Computed values

1. Ni3Sn-type Ti3In: PBEsol unit cell volume (Z = 2) 139.7 Å³, volume per atom 17.46 Å³
2. tetragonal Y2CoNiB2N2 [P-4m2]: r²SCAN unit cell volume 89.92 Å³, number of formula units Z 1
3. CuSb2Te [R-3m]: r²SCAN+D4 unit cell volume (hexagonal axes) 671.5 Å³, number of formula units Z 6
4. Pb2Sc5Zr2N6 [P63/mmc]: r²SCAN+rVV10 unit cell volume 428.1 Å³, number of formula units Z 2
5. ZnAl2GeO6 [I4/m]: PBEsol unit cell volume (20 atoms) 213.5 Å³
6. rhombohedral InGa4Al3P8 [R3m]: HSE06 unit cell volume (hexagonal axes) 1012 Å³, number of atoms in the cell 48
7. TiWO5 [I4mm]: PET-OMAD-S (machine-learned potential) unit cell volume (Z = 2) 243.3 Å³
8. In2Ga2Te5S [Cm]: r²SCAN+rVV10 unit cell volume (20 atoms) 612.4 Å³, volume per atom 30.62 Å³
9. orthorhombic Hg4SeS3 [Amm2]: PET-OMat-S (machine-learned potential) unit cell volume 470.6 Å³, number of atoms in the cell 16
10. trigonal InAl2As3 [P3m1]: PET-OMAD-S (machine-learned potential) unit cell volume 147.6 Å³, number of formula units Z 1
11. trigonal NaVS2 [P-3m1]: PBEsol unit cell volume (Z = 1) 70.32 Å³
12. tetragonal Rh3Pd [I4/mmm]: rSCAN unit cell volume (8 atoms) 112.9 Å³
13. orthorhombic HfBi [Cmcm]: r²SCAN unit cell volume 591.1 Å³, number of formula units Z 12, volume per atom 24.63 Å³
14. trigonal Sn2GeC9 [P3m1]: rMS-RPBEl unit cell volume 116.8 Å³, number of atoms in the cell 12
15. triclinic HgTlAlSeTe3 [P1]: TM unit cell volume (Z = 1) 222.1 Å³
16. monoclinic Ba2Er2O5 [C2/m]: HSE06 unit cell volume 308.2 Å³, number of formula units Z 2